Q: What does r²SCAN+rVV10 give for a F_O center (site 2 of 3) in orthorhombic cesium lithium manganese oxide (Cs2LiMnO4) (space group No. 36) (1 out of 16)?
A: The net spin magnetization integrated over the cell is 9 μB and the maximum spin magnetic moment on a single atom is 2.364 μB.

Q: What does r²SCAN+D3(BJ) give for an O_H center (12-fold site) in trigonal Ba2H3Br (space group No. 164) (16.7% O-doped)?
A: The net spin magnetization integrated over the cell is 0.959 μB and the maximum spin magnetic moment on a single atom is 0.534 μB.

Task: estimate the HSE06 result for a neutral V_S center (site 2 of 3) in a sheet of manganese niobium sulfide (MnNb2S6) (simulation box of 27 atoms) (remark: not the ground state).
Answer: net spin magnetization integrated over the cell 9.96 μB and maximum spin magnetic moment on a single atom 3.822 μB

Task: estimate the PBEsol result for a Fe_Co center in double perovskite Ba2CoReO6 (1 out of 4) (remark: not the ground state).
Answer: net spin magnetization integrated over the cell 9 μB and maximum spin magnetic moment on a single atom 3.492 μB

Q: What does r2SCAN give for a neutral v_Pt center (site 2 of 5) in tetragonal VPt14Ni intermetallic (space group No. 123) (simulation box of 32 atoms) (remark: doubtful)?
A: The net spin magnetization integrated over the cell is 6.966 μB.

Task: estimate the PBEsol+D3(BJ) result for a neutral In vacancy (site 1 of 4) in In4Ga2P5As (space group Pm) (24-atom cell) (remark: doubtful: the moment doesn't fit the electron count, so bands are partly filled on this k-mesh).
Answer: net spin magnetization integrated over the cell 0.802 μB and maximum spin magnetic moment on a single atom 0.201 μB

Q: What does r2SCAN give for a Co_Cu center in monoclinic Cu2CdSnSeTe3 (space group No. 8) (1 out of 8)?
A: The net spin magnetization integrated over the cell is 2.049 μB and the maximum spin magnetic moment on a single atom is 1.907 μB.

Task: estimate the PBEsol+U result for a Hf_Cu center in cubic CuBC4N4 (space group No. 215) (1 out of 4).
Answer: net spin magnetization integrated over the cell 0.997 μB and maximum spin magnetic moment on a single atom 0.349 μB

Task: estimate the PBEsol+SOC result for Ta substituting for Ga in Ga2Te5 (space group I4/m) (1 in 8) (remark: doubtful: the moment doesn't fit the electron count, so bands are partly filled on this k-mesh).
Answer: net spin magnetization integrated over the cell 1.808 μB, maximum spin magnetic moment on a single atom 0.904 μB and max. abs. orbital moment on a single atom 0.216 μB

Task: estimate the r²SCAN+D3(BJ)-ATM result for a F_O center (site 2 of 6) in monoclinic lanthanum titanium niobium oxide (LaTiNbO6) (space group No. 5) (1 out of 24).
Answer: net spin magnetization integrated over the cell 1 μB and maximum spin magnetic moment on a single atom 0.481 μB

Task: estimate the MS2 result for a neutral V_As center in hexagonal Ga3P2As (space group No. 186) (simulation box of 36 atoms) (remark: doubtful: the moment doesn't fit the electron count, so bands are partly filled on this k-mesh).
Answer: net spin magnetization integrated over the cell 0.507 μB and maximum spin magnetic moment on a single atom 0.050 μB

Q: What does r2SCAN give for a neutral Cs vacancy in CsK2CoO2 (space group I4/mmm) (30-atom cell)?
A: The net spin magnetization integrated over the cell is 11 μB and the maximum spin magnetic moment on a single atom is 1.884 μB.

Q: What does PBEsol give for a N_O center (site 1 of 3) in tetragonal magnesium zinc oxide (Mg5ZnO6) (space group No. 115) (1 out of 12)?
A: The net spin magnetization integrated over the cell is 0.999 μB and the maximum spin magnetic moment on a single atom is 0.448 μB.

Q: What does WC give for a Ba_Rb center in tetragonal rubidium vanadium fluoride (Rb2VF4) (space group No. 139) (1 out of 8) (remark: doubtful)?
A: The net spin magnetization integrated over the cell is 0.021 μB and the maximum spin magnetic moment on a single atom is 2.545 μB.

Task: estimate the r²SCAN+rVV10 result for an In_Zn center (site 1 of 5) in trigonal CdZn5SSe5 (space group No. 156) (1 out of 15) (remark: doubtful: the moment doesn't fit the electron count, so bands are partly filled on this k-mesh).
Answer: net spin magnetization integrated over the cell 0.875 μB and maximum spin magnetic moment on a single atom 0.208 μB

Task: estimate the PBEsol result for a S_F center (6-fold site) in tetragonal cesium sodium gold fluoride (Cs2NaAuF6) (space group No. 139) (1 out of 18).
Answer: net spin magnetization integrated over the cell 1 μB and maximum spin magnetic moment on a single atom 0.401 μB

Task: estimate the r2SCAN result for a neutral H vacancy (3-fold site) in CsPH (space group P1) (36-atom cell).
Answer: net spin magnetization integrated over the cell 1 μB and maximum spin magnetic moment on a single atom 0.233 μB

Q: What does optPBE-vdW give for Si substituting for Te in MgTe (space group F-43m) (1 in 16)?
A: The net spin magnetization integrated over the cell is 1.997 μB and the maximum spin magnetic moment on a single atom is 0.384 μB.

Task: estimate the r²SCAN+rVV10 result for a neutral V_Rb center in tetragonal rubidium magnesium manganese fluoride (Rb2MgMnF6) (space group No. 123) (simulation box of 30 atoms) (remark: not the ground state).
Answer: net spin magnetization integrated over the cell 14 μB and maximum spin magnetic moment on a single atom 4.236 μB

Task: estimate the HSE12 result for an Al_Mg center in tetragonal magnesium vanadium oxide (MgV2O4) (space group No. 141) (1 out of 4) (remark: not the ground state).
Answer: net spin magnetization integrated over the cell 17 μB and maximum spin magnetic moment on a single atom 1.828 μB

Q: What does r2SCAN give for a Sr_Ca center in double perovskite Ca2CoTeO6 (1 out of 8)?
A: The net spin magnetization integrated over the cell is 12 μB and the maximum spin magnetic moment on a single atom is 2.635 μB.

Task: estimate the HSEsol result for a neutral Bi vacancy in FeBiO4 (space group I41md) (36-atom cell) (remark: doubtful: the cells may be in different spin or electronic states, so their differences needn't come from the stated change).
Answer: net spin magnetization integrated over the cell 21 μB and maximum spin magnetic moment on a single atom 3.533 μB

Task: estimate the TASK result for a neutral H_i center in elpasolite Cs2NaYCl6 (simulation box of 30 atoms).
Answer: net spin magnetization integrated over the cell 1 μB and maximum spin magnetic moment on a single atom 0.280 μB

Q: What does PBEsol give for Mo substituting for V in Mg3VO4 (space group Pm-3m) (1 in 4)?
A: The net spin magnetization integrated over the cell is 0.960 μB and the maximum spin magnetic moment on a single atom is 2.422 μB.